DFT results

DFT (r2SCAN) gives Mg₈TiHg₇ in I4/mmm, #139 a magnetic moment of 0.00 μB/formula unit. hybrid DFT (HSE06) gives CoPt in Pmma, #51 a magnetic moment of 2.61 μB/formula unit. PBE+D3(BJ) predicts that TiVS₄ in P3̄m1, #164 (remark: another spin order may be lower) has a magnetic moment of 0.63 μB/formula unit. DFT (r2SCAN) gives scheelite ThGeO₄ a net magnetic moment of 0.00 μB/formula unit. r²SCAN+rVV10 predicts that Be₅GeAs₂Se₄ in P4̄m2, #115 has a total magnetic moment per formula unit of 0.00 μB. DFT (PBE) predicts that LuYBi₂ in R3̄m, #166 has a magnetic moment of 0.00 μB per formula unit. r²SCAN+U predicts that CaCuO₂ in P4/mmm, #123 has a magnetic moment of 0.00 μB/formula unit. DFT-LDA gives Ni2MnCu in C2/c (remark: not the ground state) a total spin moment of 4.21 μB per formula unit. rev-vdW-DF2 gives MnFeCo₆B₄ in Amm2, #38 (remark: another spin order may be lower) a net magnetic moment of 10.41 μB per formula unit. DFT (PBEsol) predicts that WFe2Ni5 in I4/mmm (remark: another spin order may be lower) has a total magnetic moment per formula unit of 5.49 μ_B. DFT (r2SCAN) gives CsCl-type ScCu a total magnetic moment per formula unit of 0.00 μ_B. DFT (r2SCAN) predicts that GdIr₂Ga₂ in P4/nmm, #129 (remark: the magnetic order is undecided) has a magnetic moment of 7.16 μB/formula unit. r²SCAN+rVV10 gives Tl₂PbPaCl₈ in Pmmm, #47 a total spin moment of 0.00 μB/formula unit. DFT (r2SCAN) predicts that Fe7Se8 in P3121 has a total magnetic moment per formula unit of 4.00 μB. DFT (r2SCAN) gives Ta3VFe2 in P4/mmm a total magnetic moment of 0.00 μB/formula unit. DFT (r2SCAN) gives Sr₃ErCrO₆ in R3̄c, #167 (remark: 4f moments left out) a magnetic moment per formula unit of 0.00 μB. DFT (r2SCAN) predicts that FeWN2 in P63mc has a magnetic moment of 0.00 μB/formula unit. PBE+U predicts that Cr₇CdO₁₂ in Im3̄, #204 (remark: another spin order may be lower) has a total spin moment per formula unit of 20.0 μB. DFT (r2SCAN) gives CaTa₂N₃ in P6₃/mcm, #193 a magnetic moment per formula unit of 0.00 μB. DFT (r2SCAN) predicts that IrCu₃H in Imma, #74 has a total magnetic moment of 0.00 μB/formula unit. r²SCAN+rVV10 gives Cu₂AlS₃ in Cc, #9 a net moment of 0.00 μB/formula unit. r²SCAN+U predicts that AgMnO₂ in C2/m, #12 has a total spin moment of 3.3 μB per formula unit. PBEsol+SOC predicts that MnTiCl6 in R-3 (remark: another spin order may be lower) has a net moment of 5.00 μB/formula unit. r²SCAN+rVV10 gives KScPt₃ in P4mm, #99 a magnetic moment per formula unit of 0.00 μB. DFT (r2SCAN) predicts that Fe₂Co₅Pd₅ in C2/m, #12 (remark: another spin order may be lower) has a total spin moment of 17.45 μB/formula unit. DFT (r2SCAN) predicts that MgIrIn₄ in I4/mcm, #140 has a total spin moment of 0.00 μB per formula unit. r²SCAN+U predicts that ZnFeGe₂O₆ in C2/c, #15 has a magnetic moment of 0.00 μB per formula unit. DFT (r2SCAN) predicts that LiMgPdSn-type CrFeCoAl has a total magnetic moment per formula unit of 1.99 μB. r²SCAN+rVV10 predicts that Cs₃In₂Br₉ in P6₃/mmc, #194 has a total magnetic moment per formula unit of 0.00 μB. r²SCAN+rVV10 predicts that NHF₆ in R3m, #160 has a total magnetic moment of 0.00 μB/formula unit. DFT (r2SCAN) gives Ti₂Co₅Al₃ in R3̄m, #166 a magnetic moment of 0.00 μB per formula unit. DFT (r2SCAN) gives K₂Co₂F₇ in C2, #5 (remark: another spin order may be lower) a magnetic moment of 3.17 μB/formula unit.